First-principles data

Within BEEF-vdW, tetragonal sodium thioantimonate is found to have a conventional cell volume of 384.6 Å³ and a number of formula units Z of 2.
SnSiO4 [I41md] was studied in rigid-ion Morse (force field), where its volume of the unit cell equals 245.0 Å³ and its number of formula units Z equals 4.